Co3MoRh3Ti (P-4m2) by MACE-MPA-0 (machine-learned potential) => conventional cell volume (8 atoms) 105.7 Å³
half-Heusler BiRhZr by r2SCAN => cell volume (Z = 4) 263.0 Å³, volume per atom 21.92 Å³
Cd3SeTe2 (P-3m1) by PET-MAD-S 1.6 (machine-learned potential) => unit-cell volume 158.4 Å³, number of formula units Z 1
F7NaY2 (R-3m) by r2SCAN => cell volume (hexagonal axes) 422.1 Å³, number of formula units Z 3, volume per atom 14.07 Å³
L12 GeNi3 by r2SCAN => conventional cell volume 44.04 Å³, number of atoms in the cell 4, volume per atom 11.01 Å³
MnO4OsSr (I4mm) by MACE-MPA-0 (machine-learned potential) => conventional cell volume 183.6 Å³, number of atoms in the cell 14
Mo8Ru (I4/mmm) by r2SCAN => unit cell volume 277.9 Å³, number of atoms in the cell 18, volume per atom 15.44 Å³
AsRuTa (F-43m) by PBEsol => volume of the conventional unit cell (12 atoms) 206.1 Å³, volume per atom 17.17 Å³